Computed values

As₄SeS₃Cl₄ [#8] by r2SCAN+D3(BJ) => mean distance from S to its 3 nearest neighbours 2.480 Å, mean distance from Se to its 3 nearest neighbours 2.575 Å